- Ba2ZrSnO6 (P4/mmm): SevenNet-0 (machine-learned potential) unit cell volume 150.5 Å³, number of atoms in the cell 10, volume per atom 15.05 Å³
- Ge5Si (Imm2): MACE-MPA-0 (machine-learned potential) unit cell volume 273.2 Å³, number of formula units Z 2
- Li2HgI4 (P-42m): GGA-PBEsol unit cell volume 246.7 Å³, number of formula units Z 1
- Sn2La5P2 (Cmce): r²SCAN+rVV10 unit cell volume (Z = 4) 1052 Å³
- MoVTe4 (P-6m2): rev-vdW-DF2 unit cell volume (6 atoms) 151.1 Å³
- orthorhombic tridymite (SiO2) (C2221): Tersoff (force field) unit cell volume 377.0 Å³, number of formula units Z 8
- PtIrMn6 (P-6m2): PET-OMat-S (machine-learned potential) unit cell volume (8 atoms) 93.89 Å³
- AlCuNi (P3m1): AM05 unit cell volume (Z = 1) 36.12 Å³
- UTl2RbI8 (P-1): r²SCAN+U unit cell volume (Z = 1) 574.4 Å³
- Hf2SrBaO6 (R3): vdW-DF2 unit cell volume (hexagonal axes) 495.9 Å³, number of formula units Z 3
- Ca2MnSnCl8 (P2/m): r²SCAN+U+rVV10 unit cell volume 319.6 Å³, number of formula units Z 1
- NiW2 (I4/mcm): MACE-MPA-0 (machine-learned potential) unit cell volume 169.0 Å³, number of atoms in the cell 12
- WHgI6 (P42/mcm): r²SCAN+rVV10 unit cell volume (16 atoms) 601.3 Å³
- SnPdMg (Pnma): r²SCAN unit cell volume (Z = 4) 234.6 Å³, volume per atom 19.55 Å³
- SnIn3 (I4/mmm): r²SCAN unit cell volume 212.4 Å³, number of formula units Z 2
- zinc-blende SiGe: optB86b-vdW unit cell volume 175.5 Å³, number of formula units Z 4
- NbTa2Si2 (P4/mbm): PET-OMAD-S (machine-learned potential) unit cell volume (Z = 2) 155.0 Å³
- cubic perovskite NiCaH3: r²SCAN unit cell volume (5 atoms) 42.85 Å³
- Al2InAsSb2 (Cm): GGA-PBE unit cell volume (Z = 2) 356.2 Å³, volume per atom 29.69 Å³
- InPd2Y2 (P4/mbm): r²SCAN unit cell volume (10 atoms) 219.9 Å³
- PdCo (R-3m): MEAM (force field) unit cell volume (hexagonal axes, Z = 3) 78.95 Å³
- Sn4CuAuNi2 (P-31m): r²SCAN+rVV10 unit cell volume 442.8 Å³, number of formula units Z 3, volume per atom 18.45 Å³
- AlB3N4 (Pmm2): CHGNet 0.3.0+D3(BJ) (machine-learned potential) unit cell volume 79.13 Å³, number of formula units Z 1
- Cd3ZnLa6 (Amm2): r²SCAN unit cell volume 616.2 Å³, number of formula units Z 2, volume per atom 30.81 Å³